DFT results

PET-OMat-S (machine-learned potential) run on Cl2Fe2O4Pb3 in I4/mmm finished: bulk elastic modulus = 50 GPa
r2SCAN meta-GGA run on Mg4PdIn2 intermetallic in Cmmm finished: interband imaginary permittivity ε″ at 3 eV = 11, interband imaginary permittivity ε″ at 5 eV = 2.9
r2SCAN+rVV10 run on Sr2MgBiSb (strontium magnesium bismuth antimonide) in Cmc21 finished: rms vibrational amplitude of strontium along a single axis at T = 298 K = 0.130 Å, rms vibrational amplitude of magnesium along a single axis at T = 298 K = 0.121 Å, rms vibrational amplitude of bismuth along a single axis at T = 298 K = 0.128 Å, rms vibrational amplitude of antimony along a single axis at T = 298 K = 0.103 Å
r2SCAN+rVV10 run on spinel MnSe4Yb2 finished: Yb 5d PDOS at EF (states/eV/Yb atom) = 0.039, Yb 4f PDOS at EF (states/eV/Yb atom) = 1.58, Mn 3d PDOS at EF (states/eV/Mn atom) = 0.073, Se 4p PDOS at EF (states/eV/Se atom) = 0.18